| compound | space group | observed | method | result |
|---|---|---|---|---|
| V2O5 | Pnma | V2O5 (orthorhombic, Pmmn): optical gap = 2.2 eV (single crystal, optical absorption edge) | hybrid DFT (HSE06) | calculated band gap Eg 3.6 eV |
| Sc2Te3 | R-3c | - | r2SCAN+rVV10 | 3d-projected electron count per Sc site in the occupied bands 1.7; normalized first moment of the occupied Sc 3d projected density of states about the VBM -2.59 eV; 5s-projected electron count per Te site in the occupied bands 1.8; normalized first moment of the occupied Te 5s projected density of states about the VBM -11.02 eV; 5p-projected electron count per Te site in the occupied bands 4.7; normalized first moment of the occupied Te 5p projected density of states about the VBM -2.60 eV |